{"compound": "Al2CoHf", "space_group": "#63", "method": "r2SCAN meta-GGA", "remark": "metallic, and in good metals electrons carry most of the heat", "Wiedemann–Franz electronic thermal conductivity at 300 K [W/(m·K)]": 27, "ratio of bulk modulus to shear modulus": 1.78, "vl [km/s]": 5.72, "shear wave velocity [km/s]": 3.24, "average sound velocity [km/s]": 3.60, "TD [K]": 433, "κ_min [W/(m·K)]": 1.1}
{"compound": "P-3m1 AgScSe2(0001) on P63/mmc MoSe2(0001), fit 2", "method": "r²SCAN+rVV10", "work of separation [J m⁻²]": 0.623, "shortest distance across the interface [Å]": 2.60, "interface dipole potential step ΔV [eV]": -0.290}
{"compound": "TcH2Br6", "space_group": "#15", "method": "r²SCAN+rVV10 shifted to the HSE06 gap", "RI at 589 nm (vibration direction 25° from a)": 2.25, "refractive index at 589 nm for light polarized at 7° to b": 2.32, "n (λ = 589 nm, E at 18° to c)": 2.43}
{"compound": "Sr2InSbO6", "space_group": "C2/m", "method": "r2SCAN meta-GGA", "magnitude of the In quadrupole coupling constant [MHz]": 19.7, "In NQR frequency ν_NQR (highest line) [MHz]": 3.02, "electric field gradient Vzz at Sb [×10²¹ V/m²]": 0.74, "EFG asymmetry (Sb)": 0.74, "magnitude of the Sb quadrupole coupling constant [MHz]": 9.72, "Sb NQR frequency ν_NQR (highest line) [MHz]": 2.68}
{"compound": "EuOsRhSi2", "space_group": "I-4m2", "method": "r2SCAN meta-GGA", "dNN(Os–Si) [Å]": 2.38, "dNN(Rh–Si) [Å]": 2.38, "dNN(Eu–Si) [Å]": 3.23}
{"compound": "CsCrO4H", "space_group": "#14", "method": "r²SCAN shifted to the HSE06 gap", "n (λ = 589 nm, E at 28° to c)": 1.79, "RI at 589 nm (vibration direction 48° from a)": 1.89, "refractive index n along [010] at λ = 589 nm": 1.90}
{"compound": "Ir4CaGe2", "space_group": "#136", "method": "r2SCAN meta-GGA", "dNN(Ir–Ge) [Å]": 2.50, "dNN(Ca–Ge) [Å]": 2.99}
{"compound": "ZrCoAl", "space_group": "Pnma", "method": "r2SCAN meta-GGA", "imaginary part of the interband dielectric function at 0.5 eV": 54, "imaginary part of the interband dielectric function at 0.75 eV": 62, "imaginary part of the interband dielectric function at 1 eV": 42, "imaginary part of the interband dielectric function at 1.25 eV": 38, "imaginary part of the interband dielectric function at 1.5 eV": 33, "imaginary part of the interband dielectric function at 2 eV": 26}
{"compound": "AgPdV3", "space_group": "#107", "method": "r2SCAN meta-GGA", "V 3d projected DOS at the Fermi level (states/eV per V atom)": 0.93, "Pd 4d projected DOS at the Fermi level (states/eV per Pd atom)": 0.29, "Ag 4d projected DOS at the Fermi level (states/eV per Ag atom)": 0.071}
{"compound": "C2HgN2", "space_group": "#122", "experiment": "refractive index = 1.645 (at 589 nm, 298 K)", "method": "HSE06+BSE", "binding energy Eb of the lowest-energy direct exciton [eV]": 1.583, "excitation energy of the lowest-lying bright excitonic state [eV]": 5.124, "real part of the complex refractive index at 589 nm with excitonic effects": 1.738}
{"compound": "Ag3SeF2(001) surface", "space_group": "#71", "system": "top layer a half-occupied layer of AgSe, then AgF", "method": "r2SCAN meta-GGA", "surface energy σ [J m⁻²]": 0.52}
{"compound": "PtY6O12", "space_group": "#148", "method": "r2SCAN meta-GGA", "rms displacement of Y along c at 298 K [Å]": 0.067, "root-mean-square displacement of yttrium perpendicular to the c axis at 298 K [Å]": 0.068, "rms displacement of Pt along c at 298 K [Å]": 0.053, "root-mean-square displacement of platinum perpendicular to the c axis at 298 K [Å]": 0.055, "rms displacement of O along c at 298 K [Å]": 0.078, "root-mean-square displacement of oxygen perpendicular to the c axis at 298 K [Å]": 0.083}
{"compound": "Bi12SnIr4", "space_group": "#204", "method": "r²SCAN+rVV10", "plasma frequency ωp [eV]": 2.98, "r.m.s. Fermi speed [×10⁵ m/s]": 5.66, "ρ0 × λ [×10⁻¹⁶ Ω m²]": 32.6}
{"compound": "ScAg3Sb3Se8", "space_group": "#166", "method": "r2SCAN meta-GGA", "atomic volume [Å^3/atom]": 24.4}
{"compound": "RhNiFeNb", "space_group": "#47", "method": "r2SCAN meta-GGA", "atomic volume [Å^3/atom]": 13.3}
{"compound": "La6CoSn2S14", "space_group": "P3", "method": "r2SCAN meta-GGA", "dNN(Sn–S) [Å]": 2.35, "dNN(Co–S) [Å]": 2.57, "dNN(La–S) [Å]": 2.82}
{"compound": "USr2Rb3O6", "space_group": "#12", "method": "r²SCAN+U", "maximum phonon frequency [cm-1]": 600, "average phonon wavenumber [cm-1]": 225, "Debye temp. (from avg. phonon frequency) [K]": 431, "largest gap in the vibrational density of states (VDOS) [cm-1]": 74, "zero-point vibrational energy (ZPVE) [meV atom⁻¹]": 41.8, "isochoric specific heat capacity (298 K) [kJ/(kg K)]": 0.346}
{"compound": "Al4Ga2PNAs4", "space_group": "#8", "system": "+4.5% shear deformation between [001] and [010]", "method": "HSE06 hybrid DFT", "average nearest-neighbor distance [Å]": 2.206, "minimum first-shell distance around Al [Å]": 1.919, "longest Al–neighbour distance in the first coordination sphere [Å]": 2.433}
{"compound": "TbSmK2O4", "space_group": "#10", "method": "r2SCAN meta-GGA", "electron mass 12° off the [10−1] direction [m₀]": 0.66, "electron effective mass perpendicular to that direction [m₀]": 0.75}
{"compound": "WMo2Pt", "space_group": "P42/mmc", "system": "on the lattice of TiMo2Pt", "method": "r²SCAN+D3(BJ)-ATM+SOC", "electronic DOS in a window of about ±0.2 eV centered on the Fermi energy [states/eV per atom]": 0.906}
{"compound": "GdSF", "space_group": "#129", "method": "r²SCAN shifted to the HSE06 gap", "long-wavelength refractive index": 2.35, "high-frequency relative permittivity": 5.53, "refractive index at 589 nm": 2.47, "static electronic birefringence": 0.181, "birefringence (λ = 589 nm)": 0.238, "direct-transition absorption onset at α = 1 × 10⁴ cm⁻¹ [eV]": 2.73}
{"compound": "BiSn2Sb2", "space_group": "#166", "method": "r²SCAN+rVV10", "Sn 5s PDOS per atom integrated over occupied states": 1.6, "occupied Sn 5s band center relative to the Fermi level [eV]": -7.00, "Sn 5p PDOS per atom integrated over occupied states": 2.4, "occupied Sn 5p band center relative to the Fermi level [eV]": -3.33, "Bi 6s PDOS per atom integrated over occupied states": 1.9, "occupied Bi 6s band center relative to the Fermi level [eV]": -11.02}
{"compound": "SnCrF4", "space_group": "#15", "method": "HSE06 hybrid DFT", "magnitude of the largest Cr magnetic moment within atomic spheres [μ_B]": 3.13}
{"compound": "NaAl(CO3)(OH)2", "space_group": "#74", "method": "r2SCAN meta-GGA", "Al 3p PDOS per atom integrated over occupied states": 0.7, "Al 3p-band center vs. VBM (occupied states) [eV]": -4.94, "H 1s PDOS per atom integrated over occupied states": 0.3, "H 1s-band center vs. VBM (occupied states) [eV]": -6.32, "C 2p PDOS per atom integrated over occupied states": 1.4, "C 2p-band center vs. VBM (occupied states) [eV]": -5.79}
{"compound": "calcite-type AlBO3", "method": "r2SCAN meta-GGA", "maximum phonon frequency [cm-1]": 1452, "highest Γ-point LO phonon wavenumber [cm-1]": 1452, "average phonon wavenumber [cm-1]": 616, "Debye temp. (from avg. phonon frequency) [K]": 1182, "largest gap in the vibrational density of states (VDOS) [cm-1]": 292, "zero-point vibrational energy (ZPVE) [meV atom⁻¹]": 114.5}
{"compound": "LaSbSe", "space_group": "#44", "method": "r²SCAN+rVV10", "electric field gradient Vzz at La [×10²¹ V/m²]": 1.33, "EFG asymmetry (La)": 0.02, "magnitude of the La quadrupole coupling constant [MHz]": 6.62, "La NQR frequency ν_NQR (highest line) [MHz]": 1.42, "electric field gradient Vzz at Se [×10²¹ V/m²]": -4.88, "EFG asymmetry (Se)": 0.01}
{"compound": "Ba5GeBi2", "space_group": "#62", "method": "r²SCAN+rVV10", "C11 [GPa]": 39.1, "C12 [GPa]": 15.3, "C13 [GPa]": 11.8, "C22 [GPa]": 51.7, "C23 [GPa]": 23.7, "C33 [GPa]": 40.9}
{"compound": "AuTi2ScN", "space_group": "#123", "method": "r2SCAN meta-GGA", "density of states at the Fermi energy including spin-orbit interaction [per eV per atom]": 0.30}
{"compound": "Cd2HgSe3", "space_group": "#9", "system": "Se(Cd), on the 4a site, fractional coordinates 0.5, 0.08, 0.5", "method": "r²SCAN+rVV10 with HSE06 band edges", "remark": "further charges may be stable", "(2+/+) double donor level above the valence band [eV]": 0.16, "(2+/+) double donor level below the conduction band [eV]": 0.77, "(+/0) donor level above the valence band [eV]": 0.43, "(+/0) donor level below the conduction band [eV]": 0.50}
{"compound": "GaRhF6", "space_group": "R-3", "method": "DFT (PBEsol)", "B0 [GPa]": 49}
{"compound": "MgZn7SSe7", "space_group": "P3m1", "method": "PET-MAD-S 1.6 (machine-learned potential)", "single-crystal elastic constant C44 [GPa]": 21.93, "ν_VRH": 0.304, "polycrystalline P-wave velocity [km/s]": 4.448, "transverse sound velocity vt of the polycrystalline aggregate [km/s]": 2.359, "elastic-constant Debye temperature TD [K]": 276.9}
{"compound": "Cu3CsO2", "space_group": "#164", "system": "holes in the valence band", "method": "HSE06 with spin–orbit coupling", "900 K Seebeck coefficient when doped to 1e+18 carriers per cubic centimeter [μV K⁻¹]": 747, "900 K Seebeck coefficient when doped to 1e+19 carriers per cubic centimeter [μV K⁻¹]": 548, "900 K Seebeck coefficient when doped to 1e+20 carriers per cubic centimeter [μV K⁻¹]": 352, "900 K Seebeck coefficient when doped to 1e+21 carriers per cubic centimeter [μV K⁻¹]": 166}